[DFT (r2SCAN)] CaTiPt2Ga2 (space group P-3m1, trigonal): electrons per atom (filled shells, Ti 3d) = 2.8, band centre from the Fermi level (filled shells, Ti 3d) = -2.05 eV, electrons per atom (filled shells, Pt 5d) = 9.0, band centre from the Fermi level (filled shells, Pt 5d) = -3.57 eV, electrons per atom (filled shells, Ga 4s) = 1.3, band centre from the Fermi level (filled shells, Ga 4s) = -6.69 eV
[DFT (r2SCAN)] Hf2Cr3Ir (space group P63/mmc, hexagonal): bulk modulus = 141 GPa
[vdW-DF3-opt2] CaSe2 (space group C2/c, monoclinic): volume = 25.2 Å³/atom
[r2SCAN+rVV10] Sb(0001)/layered boron nitride-type BN(0001) interface (remark: this method failed its lab check): work of separation = 0.26 J/m², work of adhesion (at most twice the metal's surface energy) = 0.26 J/m², contact angle = 97 degrees
[r2SCAN+U shifted to the HSE06 gap] V5O12 (space group C2, monoclinic): onset of direct absorption at 1 per μm = 3.23 eV, computed onset above band gap = 0.58 eV, onset of direct absorption at 10 per μm = 4.17 eV, direct absorption at 589 nm = 0.00 per μm, efficiency of an ideal solar cell 0.5 μm thick by direct absorption = 2.1 %
[DFT (r2SCAN)] Cu2Mg11O13 (space group C2/m, monoclinic): shear modulus = 116 GPa, Young's modulus = 282 GPa, Poisson ratio = 0.21, density = 4.11 g/cm³, hydrostatic bulk modulus = 158 GPa, universal anisotropy index = 0.34
[r2SCAN+rVV10] P6/mmm YSi2(10-11) on R-3m NaRhO2(0001) (remark: this method failed a lab check: work of separation): work of separation = 0.750 J/m²
[r2SCAN+rVV10] SrAgCuGeS4 (space group I-4, tetragonal): shear modulus = 22 GPa, Young's modulus = 59 GPa
[r2SCAN+rVV10] Tl2SiS3 (space group P-1): electron mass (at 19° from [10−1]) = 0.31 m_e, electron mass (at 13° from [1−11]) = 0.62 m_e, electron mass (at 5° from b) = 2.1 m_e
[r2SCAN+D3(BJ)] Nb2Pt2S6TeSe (space group Cm): density = 6.683 g/cm³, mean distance to the nearest neighbour = 2.424 Å, lattice constant a = 11.47 Å, lattice constant b = 7.053 Å, lattice constant c = 8.184 Å, β of the conventional cell = 133.0 °
[hybrid DFT (HSE06)] Li2CoGeS4 (space group Pc, monoclinic): computed least direct gap = 3.18 eV
[DFT (PBEsol)] V5Sb4 (space group I4/m, tetragonal), vanadium-site Nb (Nb_V) (12-fold site), 1-in-15 replacement: substitution energy = -0.26 eV
[HSE06 + SOC] Bi2Ge2Se5 (space group P-3m1, trigonal), free carriers (electrons): Seebeck coefficient at 900 K (doping 1e+19 per cm³) = -175 μV/K, Seebeck coefficient at 900 K (doping 1e+20 per cm³) = -166 μV/K
[DFT (r2SCAN)] BaVNiP2 (space group I-4m2, tetragonal): volume = 19.5 Å³/atom
[DFT (r2SCAN)] Ga17Al12 (space group I-43m, cubic): reflectance (450 nm) = 92 %, reflectance (550 nm) = 92 %, reflectance (633 nm) = 92 %, reflectance (650 nm) = 92 %
[MS-B86bl] InGa2 (space group Fd-3m, cubic), using the MgGa2 cell parameters: density of states within about 0.2 eV of the Fermi level = 0.393 states/eV per atom